Computed values

## strontium lead hydride SrPbH$_4$ (P4/nmm, no. 129)
rev-vdW-DF2 results
unit cell volume (12 atoms): 177.7 Å³

## scandium iron ruthenium silicide Sc$_3$Fe$_2$RuSi$_3$ (Amm2, no. 38)
DFT-r2SCAN results
remark: doubtful: it relaxed to a cell whose proportions differ from the given one's by over 8%
unit cell volume: 280.6 Å³
number of formula units Z: 2

## intermetallic LiAl$_7$ (P4/mmm, no. 123)
DFT-r2SCAN results
unit cell volume: 127.8 Å³
number of atoms in the cell: 8
volume per atom: 15.98 Å³

## langbeinite-type Rb$_2$Ca$_2$(SO$_4$)$_3$
DFT-r2SCAN results
unit cell volume (Z = 4): 1194 Å³

## intermetallic HfPdCuIn (F$\bar{4}$3m, no. 216)
DFT-HSE06 results
unit cell volume: 271.7 Å³
number of formula units Z: 4

## Rb$_5$Fe$_2$O$_3$Br$_5$ (R$\bar{3}$m, no. 166)
r2SCAN+rVV10 results
unit cell volume (hexagonal axes, 45 atoms): 1361 Å³

## CaIr3B (Pm-3m)
DFT-PBEsol results
unit cell volume: 71.91 Å³
number of formula units Z: 1
volume per atom: 14.38 Å³

## thallium platinum sulfide TlPt$_2$S$_3$ (P$\bar{3}$m1, no. 164)
DFT-HSE06 results
unit cell volume: 275.3 Å³
number of atoms in the cell: 12

## NdSbO$_4$ (neodymium orthoantimonate) (P2$_1$/c, no. 14)
DFT-HSE06 results
unit cell volume: 318.2 Å³
number of formula units Z: 4

## IrNiGaBi (Pmn21)
DFT-PBEsol results
unit cell volume: 141.0 Å³
number of formula units Z: 2

## intermetallic Co$_6$PdPt$_3$Ni$_4$ (P1, no. 1)
PET-OMat-S (machine-learned potential) results
unit cell volume: 172.1 Å³
number of formula units Z: 1

## zinc phosphide ZnP (Pbca, no. 61)
DFT-r2SCAN results
unit cell volume: 274.6 Å³
number of atoms in the cell: 16

## Li3Zn (P63/mmc)
DFT-r2SCAN results
unit cell volume (Z = 2): 132.9 Å³

## chalcostibite copper antimony disulphide
r2SCAN+D3 results
unit cell volume (16 atoms): 326.6 Å³
volume per atom: 20.41 Å³

## Hf$_3$Mn$_3$Ge$_2$Si (P$\bar{6}$2m, no. 189)
DFT-r2SCAN results
unit cell volume: 145.7 Å³
number of atoms in the cell: 9

## calcium magnesium oxide Ca$_3$MgO$_4$ (Pmmm, no. 47)
DFT-r2SCAN results
unit cell volume (8 atoms): 102.6 Å³
volume per atom: 12.83 Å³

## GaAl3Sb4 (P-4m2)
SCAN results
unit cell volume (8 atoms): 233.7 Å³

## niobium manganese boride NbMnB$_3$ (Cmcm, no. 63)
DFT-r2SCAN results
unit cell volume (20 atoms): 179.6 Å³

## LaFClI (R3m, no. 160)
PET-MAD-S 1.6+D3(BJ) (machine-learned potential) results
unit cell volume (hexagonal axes): 330.3 Å³
number of atoms in the cell: 12
volume per atom: 27.52 Å³

## CaLaRh5As2 (P4/mmm)
DFT-r2SCAN results
unit cell volume: 160.4 Å³
number of formula units Z: 1

## yttrium chromium titanium oxide YCrTiO$_6$ (Cc, no. 9)
r2SCAN+U results
unit cell volume: 421.6 Å³
number of formula units Z: 4
volume per atom: 11.71 Å³

## ordered ReS0.5Se1.5 (P-1)
r2SCAN+D3(BJ) results
unit cell volume: 242.9 Å³
number of atoms in the cell: 12

## CsRbHfCl2I4 (Cm)
r2SCAN+D3(BJ) results
unit cell volume (Z = 2): 691.2 Å³
volume per atom: 38.40 Å³

## tin vanadium nitride SnVN$_2$ (R$\bar{3}$m, no. 166)
DFT-PBEsol results
unit cell volume (hexagonal axes, Z = 3): 141.3 Å³
volume per atom: 11.77 Å³

## intermetallic TaRuAl (I4mm, no. 107)
DFT (LDA) results
unit cell volume (Z = 2): 88.20 Å³
volume per atom: 14.70 Å³

## ordered In$_{0.5}$Al$_{0.5}$Te (I4/mcm, no. 140)
PET-OMat-S (machine-learned potential) results
unit cell volume: 508.5 Å³
number of atoms in the cell: 16
volume per atom: 31.78 Å³

## La6VN (P-1)
DFT-r2SCAN results
unit cell volume: 496.5 Å³
number of atoms in the cell: 16

## Sc$_2$GeS$_4$ (P2$_1$/m, no. 11)
r2SCAN+rVV10 results
unit cell volume: 296.4 Å³
number of formula units Z: 2

## In6N3P2As (Pmm2)
DFT-PBEsol results
unit cell volume: 202.0 Å³
number of formula units Z: 1
volume per atom: 16.83 Å³

## ScFeAu4 (P4/mmm)
DFT-HSE06 results
unit cell volume: 104.0 Å³
number of formula units Z: 1
volume per atom: 17.33 Å³

## KEuO2 (R-3m)
MACE-MPA-0 (machine-learned potential) results
unit cell volume (hexagonal axes): 208.3 Å³
number of formula units Z: 3

## WC-type molybdenum mononitride (P$\bar{6}$m2, no. 187)
PBE+D3(BJ) results
unit cell volume: 19.96 Å³
number of atoms in the cell: 2